We ran r²SCAN on V$_4$Ta$_2$Ge$_3$C$_3$ in C2/c and found that its states at Fermi level with spin-orbit coupling is 0.49 per eV per atom.
When SnGaAg$_6$ in P4/mmm is calculated with r²SCAN, the states at Fermi level with spin-orbit coupling is 0.31 per eV per atom.
We ran r²SCAN on PtPd$_6$Ni$_2$ in C2/m and found that its states at Fermi level with spin-orbit coupling is 0.91 per eV per atom.
We ran r²SCAN on Sr3Pt2Al9 in Immm and found that its states at Fermi level with spin-orbit coupling is 0.39 per eV per atom.
When Zn2SnSb2 in I4cm is calculated with r2SCAN+rVV10, the states at Fermi level with spin-orbit coupling is 0.21 per eV per atom.
When PuAg$_2$CaS$_4$ in I$\bar{4}$m2 is calculated with r²SCAN, the states at Fermi level with spin-orbit coupling is 0.41 per eV per atom.
We ran r2SCAN+rVV10 on Sc2Te3 in C2/m and found that its states at Fermi level with spin-orbit coupling is 0.02 per eV per atom.
We ran r²SCAN on LaPtSi in P213 and found that its states at Fermi level with spin-orbit coupling is 0.46 per eV per atom and its cohesive energy with spin-orbit coupling is 5.78 eV/atom.